{"formula": "hexagonal Ti4C3As", "sg": "P6_3/mmc, no. 194", "xc": "GGA-PBEsol", "average volume per atom [A^3/atom]": 11.4}